Simulation summary

Sb2Se2S in R3m
functional: r²SCAN+rVV10
V/N: 26.2 Å^3/atom

blue gold (AuIn₂), (110)-oriented surface
functional: r²SCAN
surface energy γ: 0.69 J/m²

RaBi2O6 in P-31m, on the lattice of RaSb2O6
functional: HSE06
mean NN distance: 2.131 Å
mean bond length between the Bi site and its 6 nearest neighbours: 2.061 Å

Se₄Sn₅Te in I4
functional: r²SCAN+rVV10
energy above hull (E_hull): 44 meV per atom
energy of cohesion: 3.46 eV per atom
mass per unit volume: 6.10 g/cm^3
ΔH_f (incl. SOC): -0.385 eV per atom